[HSE06 hybrid DFT] wurtzite AlN, C_{N}–Mg_{Al} (remark: C_N–Mg_Al(+5) can rearrange into a lower defect; C_N–Mg_Al(+5) may not be converged; shallow levels aren't counted): maximum stable charge = 5 e
[HSE06 hybrid DFT] 4H-SiC (space group P63mc), N on C's site next to O on C's site (remark: shallow levels aren't counted): maximum stable charge = 3 e, lowest stable charge state = -1 e
[HSE06 hybrid DFT] rutile TiO2 (space group P42/mnm, no. 136), F_{O}–Mg_{Ti} (remark: sensitive to the host's soft mode; the host may rearrange around F_O–Mg_Ti(+1); shallow levels aren't counted): maximum stable charge = 1 e
[HSE06 hybrid DFT] B4 ZnO, N_{O}–S_{O} (remark: N_O–S_O(+4) may not be converged; N_O–S_O can rearrange into a lower defect; shallow levels aren't counted): maximum stable charge = 4 e
[HSE06 hybrid DFT] β-Ga2O3, Ca_{Ga}–Zn_{Ga} (remark: the host may rearrange around Ca_Ga–Zn_Ga(+1); shallow levels aren't counted): maximum stable charge = 1 e
[HSE06 hybrid DFT] quartz (SiO2) (space group P3221, no. 154), B_{Si}–P_{Si} (remark: shallow levels aren't counted): maximum stable charge = 1 e
[HSE06 hybrid DFT] hexagonal BN, Be_{B}–H_{i} (remark: shallow levels aren't counted): maximum stable charge = 0 e, lowest stable charge state = -2 e
[HSE06 hybrid DFT] baddeleyite (ZrO2), Ca_{Zr}–Si_{Zr} (remark: the host may rearrange around Ca_Zr–Si_Zr(0); shallow levels aren't counted): maximum stable charge = 0 e
[HSE06 hybrid DFT] diamond cubic Si, Ge_{Si}–N_{Si} (remark: shallow levels aren't counted): maximum stable charge = 1 e, lowest stable charge state = -1 e
[HSE06 hybrid DFT] zinc-blende InP, C_{P}–C_{P} (remark: shallow levels aren't counted): maximum stable charge = 2 e, lowest stable charge state = -2 e